Calculated properties

YbAl2S4 (space group Cccm) was studied in r²SCAN shifted to the HSE06 gap, where its onset of direct absorption at 1 per μm equals 3.32 eV, its theoretical onset above band gap equals 0.07 eV, its onset of direct absorption at 10 per μm equals 3.68 eV, its direct absorption at 589 nm equals 0.00 per μm and its efficiency of an ideal solar cell 0.5 μm thick by direct absorption equals 2.0 %.
Within DFT-r2SCAN, Ti₂HfN (space group Cmmm) is found to have a mean linear thermal expansion (100 K) of 2.9 ppm/K, a mean linear thermal expansion (200 K) of 5.0 ppm/K, a mean linear thermal expansion (300 K) of 5.9 ppm/K, a mean linear thermal expansion (400 K) of 6.4 ppm/K, a mean linear thermal expansion (500 K) of 6.6 ppm/K and a mean linear thermal expansion (700 K) of 6.8 ppm/K.
The (112) facet of Sn₂Ru₄VLu (space group P4/mmm) was studied in DFT-r2SCAN, where its surface energy equals 1.96 J/m2.
AgCu₂Pd₅Ca₂ (space group P4/mbm) was studied in DFT-r2SCAN, where its absorption of a small sphere in water (400 to 700 nm) equals 18 μm²/μm³ and its absorption of a small sphere in water (700 to 1350 nm) equals 5.1 μm²/μm³.
Within DFT-r2SCAN, K3CdB5O10 (space group P21/c) is found to have a hole mass (normal to the ab plane) of 7.3 m_e, a hole mass (along a) of 16 m_e and a hole mass (along b) of 35 m_e.
BiSbSSe2 (space group Cm) was studied in r²SCAN+D3(BJ), where its energy of formation equals -0.37 eV/atom.
Within DFT-r2SCAN, ZnSe (space group R3m) is found to have an energy above hull of 0.0 meV/atom, a cohesive energy of 2.85 eV/atom and a density of 5.27 g/cm³. In experiments on ZnSe (F-43m), the cohesive energy is 2.58 eV per atom (heats of formation) and the density is 5.3 g/cm³ (polycrystal, hot-pressed).
tritin tetroxide (Sn₃O₄) (space group P2₁/c) (-3% biaxial strain in the (100) plane) was studied in DFT-HSE06, where its theoretical smallest direct gap equals 2.603 eV.
Within r²SCAN+rVV10, Rb₃BAs₂ (space group C2/c) (remark: without LO-TO splitting) is found to have a top optical phonon of 997 cm-1.
PtPd₆Mg (space group Fm3̄m) was studied in DFT-r2SCAN, where its nearest neighbours (Mg–Pd) equals 2.77 Å and its nearest neighbours (Pd–Pt) equals 2.77 Å.
Mg vacancy in MgZn3Se4 (space group I-42m) was studied in r²SCAN with HSE06 band edges (remark: further charges may be stable), where its zero phonon line (electron capture at charge -1) equals 1.38 eV, its relaxation energy (electron capture at charge -1) equals 0.43 eV, its mean phonon energy (electron capture at charge -1) equals 18 meV, its lower bound on the Huang Rhys factor (electron capture at charge -1) equals 23.3, its classical barrier to nonradiative capture (electron capture at charge -1) equals 0.53 eV and its emission peak if radiative (electron capture at charge -1) equals 0.95 eV.
Within LAK, Zn₆SSe₂Te₃ (space group P3m1) is found to have a theoretical widest gap near the Fermi level of 1.183 eV and a theoretical gap between filled and empty levels of 1.183 eV.
Mo₃W₄Nb (space group Pmmm) was studied in DFT-r2SCAN, where its unscreened plasma energy of free electrons equals 7.21 eV, its lowest plasmon equals 12.41 eV, its plasmonic quality −ε1/ε2 at 633 nm equals 0.04, its sunlight absorbed by an opaque piece equals 36 %, its daylight through a 10 nm film equals 17 % and its width of hyperbolic range equals 0.00 eV.
Within r²SCAN with spin–orbit coupling, mobile electrons in TiBaGe₂O₇ (space group C2) (remark: The electrons are so heavy that they may hop rather than move in bands, which the calculation assumes) is found to have a Seebeck coefficient at 600 K (doping 1e+18 per cm³) of -803 μV/K, a Seebeck coefficient at 600 K (doping 1e+19 per cm³) of -605 μV/K, a Seebeck coefficient at 600 K (doping 1e+20 per cm³) of -406 μV/K and a Seebeck coefficient at 600 K (doping 1e+21 per cm³) of -203 μV/K.
3R-calcium digermanide (space group R3̄m) was studied in r²SCAN, with independent particles, where its film's extinction coefficient k at 365 nm equals 2.97 and its film's refractive index n at 365 nm equals 2.75.
Within DFT-r2SCAN, InCoFe₂N (space group P4/mmm) is found to have a net moment of 1.10 μB/atom.
Pt₂IrNi₉ (space group P4/mmm) was studied in DFT-r2SCAN, where its states at the Fermi level per eV per atom of its element (Ni 3d) equals 1.27, its states at the Fermi level per eV per atom of its element (Ir 5d) equals 0.95 and its states at the Fermi level per eV per atom of its element (Pt 5d) equals 0.47.
Within DFT-PBEsol, V2CN (space group Amm2) is found to have a density of states within about 0.4 eV of the Fermi level of 0.455 states/eV per atom, a shear modulus (Hill average) of 133.9 GPa, a Young's modulus (Hill average) of 347.8 GPa, a Poisson's ratio (Hill average) of 0.299, a longitudinal speed of sound in a polycrystal of 9.046 km/s and a transverse speed of sound in a polycrystal of 4.846 km/s.
MgCsAs (space group P4/nmm) was studied in DFT-PBEsol, where its energy of formation equals -0.69 eV/atom.
Cr₂CaBa₂F₁₄ (space group P2/c) was studied in r²SCAN+U, where its energy above hull equals 83 meV/atom and its density equals 3.99 g/cm³.
Within DFT-PBEsol, Al₂Ag₈P (space group C2/m) is found to have an energy of formation of 0.01 eV/atom.
Within r²SCAN+U, MnCr3P6Te2O24 (space group P1) is found to have an electrons per atom (filled shells, Te 5s) of 1.7, a band centre from the valence band top (filled shells, Te 5s) of -10.55 eV, an electrons per atom (filled shells, Te 5p) of 2.0, a band centre from the valence band top (filled shells, Te 5p) of -5.28 eV, an electrons per atom (filled shells, O 2p) of 5.0 and a band centre from the valence band top (filled shells, O 2p) of -4.20 eV.
LiTlSr2Br6 (space group R3) was studied in r²SCAN+rVV10, where its energy above hull equals 81 meV/atom, its cohesive energy equals 3.60 eV/atom, its density equals 4.22 g/cm³ and its formation energy with spin-orbit coupling equals -1.905 eV/atom.
Within MS-B86bl, the (110) facet of TcRb₂Br₂I₄ (space group C2/m) (12.3 Å film) is found to have a density of states within about 0.2 eV of the Fermi level of 1.424 states/eV per atom.